First-principles data

[r2SCAN] pyrite-type RuO2: conventional cell volume = 113.9 Å³, number of formula units Z = 4
[r2SCAN+rVV10] NaAuGa3 [I4mm]: conventional cell volume = 193.9 Å³, number of formula units Z = 2
[r2SCAN+rVV10] MgZnBeTe3 [Cc]: conventional cell volume (Z = 4) = 663.6 Å³
[PBEsol] OsAs4 [C2221]: conventional cell volume = 377.8 Å³, number of formula units Z = 4, volume per atom = 18.89 Å³
[LDA] In4Ga3BSb8 [P3m1]: conventional cell volume (16 atoms) = 470.2 Å³
[PET-OMat-S (machine-learned potential)] TiVC2 [R-3m]: conventional cell volume (hexagonal axes) = 114.7 Å³, number of formula units Z = 3
[BEEF-vdW] V6RhPd [Pm-3]: conventional cell volume = 110.6 Å³, number of atoms in the cell = 8
[PET-OMat-S (machine-learned potential)] Mn3FePt4Ni5 [Cm] (remark: not the ground state): conventional cell volume (26 atoms) = 340.8 Å³, volume per atom = 13.11 Å³
[PBEsol] Ga2Al3Sb5 [Cm]: conventional cell volume = 580.8 Å³, number of formula units Z = 2
[PBEsol] ZrTiSiGe [Pmmm]: conventional cell volume = 67.07 Å³, number of formula units Z = 1
[PET-OMat-S (machine-learned potential)] Pd5CuSn6 [P-3m1]: conventional cell volume = 245.8 Å³, number of atoms in the cell = 12, volume per atom = 20.48 Å³
[r2SCAN+rVV10] Ruddlesden-Popper Ba2ZrO4 [I4/mmm]: conventional cell volume (14 atoms) = 234.8 Å³
[r2SCAN+SOC] MgCd4Se2Te3 [I-4m2]: conventional cell volume = 639.2 Å³, number of atoms in the cell = 20
[PBEsol] Ba3O2Se [I4/mmm]: conventional cell volume (Z = 2) = 324.6 Å³
[r2SCAN+rVV10] Ga2GeBr8 [C2/m]: conventional cell volume = 697.4 Å³, number of formula units Z = 2, volume per atom = 31.70 Å³
[PBE+U] FeCo3Ge2O8 [C2/m]: conventional cell volume = 611.0 Å³, number of formula units Z = 4, volume per atom = 10.91 Å³
[r2SCAN] Na3AlP2 [Ibam]: conventional cell volume = 532.6 Å³, number of atoms in the cell = 24
[PBE0] NaLiTe [Pnma]: conventional cell volume (Z = 4) = 292.2 Å³
[r2SCAN+rVV10] AgZn2InSe4 [I-42m]: conventional cell volume (Z = 2) = 397.9 Å³
[r2SCAN+D4] Al5Ta24Se49 [Pm]: conventional cell volume = 1685 Å³, number of atoms in the cell = 78
[PBEsol] CaPbNb2O6 [P4mm]: conventional cell volume = 130.0 Å³, number of formula units Z = 1
[WC] KNa2AuO2 [Pnnm]: conventional cell volume = 214.4 Å³, number of atoms in the cell = 12
[PBEsol] Au2MgSiS3Se [Cm]: conventional cell volume = 339.7 Å³, number of atoms in the cell = 16
[r2SCAN] CaCuZn [C2/m]: conventional cell volume (Z = 4) = 232.9 Å³
[r2SCAN] Gd2Cr3O12 [Fddd]: conventional cell volume (Z = 8) = 1949 Å³, volume per atom = 14.33 Å³
[r2SCAN+rVV10] Rb5I3BrCl [R3m]: conventional cell volume (hexagonal axes) = 1316 Å³, number of atoms in the cell = 30, volume per atom = 43.86 Å³
[r2SCAN+U] Rb3Mn2Pd2F12 [Pmm2]: conventional cell volume (19 atoms) = 293.9 Å³
[PBEsol] CsSmGeSe4 [P212121]: conventional cell volume = 861.8 Å³, number of atoms in the cell = 28
[PBEsol] AuSbTeSe [R3m]: conventional cell volume (hexagonal axes) = 291.8 Å³, number of atoms in the cell = 12
[PBEsol] Rb2Al2As2O [C2/m]: conventional cell volume (Z = 2) = 332.2 Å³
[r2SCAN] Nb3WO6 [R3]: conventional cell volume (hexagonal axes, Z = 3) = 338.7 Å³
[PET-MAD-S 1.6 (machine-learned potential)] TaGe [I41md]: conventional cell volume = 141.4 Å³, number of atoms in the cell = 8